{"compound": "TaV₅Sn₆", "space_group": "Immm", "method": "PET-MAD-S 1.6 (machine-learned potential)", "volume of the unit cell [Å³]": 489.0, "number of formula units Z": 2}
{"compound": "InAl4P4As", "space_group": "Imm2", "method": "GGA-PBEsol", "volume of the unit cell [Å³]": 436.4, "number of formula units Z": 2}
{"compound": "BaAl₂Sb₂O₇", "space_group": "R32", "method": "r²SCAN", "volume of the unit cell (hexagonal axes) [Å³]": 620.3, "number of formula units Z": 3}
{"compound": "LaNi₄Al₃", "space_group": "R3̄m", "method": "r²SCAN", "volume of the unit cell (hexagonal axes, 24 atoms) [Å³]": 360.6, "volume per atom [Å³]": 15.03}
{"compound": "La₇Pt₃", "space_group": "P6₃mc", "method": "r²SCAN", "volume of the unit cell (Z = 2) [Å³]": 613.6}
{"compound": "CsK₂Ag₃Sb₂", "space_group": "R3̄m", "method": "r²SCAN", "volume of the unit cell (hexagonal axes) [Å³]": 787.9, "number of atoms in the cell": 24}
{"compound": "Ba₃Al₅", "space_group": "P6₃/mmc", "method": "r²SCAN", "volume of the unit cell (16 atoms) [Å³]": 469.4, "volume per atom [Å³]": 29.34}
{"compound": "LaPdSn₃", "space_group": "Pmn2₁", "method": "r²SCAN", "volume of the unit cell (10 atoms) [Å³]": 259.5}
{"compound": "YTiSb", "space_group": "P4/nmm", "method": "r²SCAN", "volume of the unit cell [Å³]": 140.6, "number of formula units Z": 2}
{"compound": "ordered Ti₃Al₀.₇₅In₀.₂₅N", "space_group": "Im3̄m", "method": "GGA-PBE", "volume of the unit cell (40 atoms) [Å³]": 570.3}
{"compound": "BaPbHf₂(BO₃)₄", "space_group": "R3̄c", "method": "r²SCAN", "volume of the unit cell (hexagonal axes) [Å³]": 1519, "number of formula units Z": 6}
{"compound": "GeP", "space_group": "P6₃/mmc", "method": "r²SCAN", "volume of the unit cell [Å³]": 185.1, "number of formula units Z": 4}
{"compound": "TmHIBr", "space_group": "R3m", "method": "r2SCAN+rVV10", "volume of the unit cell (hexagonal axes, Z = 3) [Å³]": 279.7}
{"compound": "CaBe2N2", "space_group": "I4/mcm", "method": "r²SCAN", "volume of the unit cell (Z = 4) [Å³]": 209.6}
{"compound": "SbTiO₃", "space_group": "R3m", "method": "HSE", "volume of the unit cell (hexagonal axes) [Å³]": 206.5, "number of formula units Z": 3}
{"compound": "BaAlAsPO₈", "space_group": "P3m1", "method": "r²SCAN", "volume of the unit cell (12 atoms) [Å³]": 170.0}